Calculated properties

orthorhombic KCuS2 (No. 63), element: Cu by r²SCAN, harmonic, at constant volume => r2SCAN harmonic phonon heat capacity at 298 K 91.2 J/(mol K)